Calculated properties

MgAl$_2$Se$_2$S$_2$ (R$\bar{3}$m) | r²SCAN+rVV10 | rms displacement of S along c at 298 K: 0.100 Å | rms vibrational amplitude of sulfur in a direction perpendicular to c at 298 K: 0.103 Å